First-principles data

r²SCAN predicts that monazite-type LaAsO4 in P21/c has a bulk modulus of 106 GPa.